First-principles data

r²SCAN predicts that ScRh<sub>2</sub>Sb<sub>2</sub> in Pmmn has an interband ε2 (0.5 eV) of 33, an interband ε2 (0.75 eV) of 34, an interband ε2 (1 eV) of 26, an interband ε2 (1.25 eV) of 20, an interband ε2 (1.5 eV) of 22 and an interband ε2 (2 eV) of 18.
r²SCAN+rVV10 gives La4PTeS2 in P2/m an interband ε2 (3 eV) of 4.4 and an interband ε2 (5 eV) of 7.0.